First-principles data

HSE06, corrected for spin-orbit coupling predicts that wurtzite AgI has a calculated smallest direct gap of 2.26 eV. Measurements on it find a band gap of 2.8 eV (wurtzite, 300 K).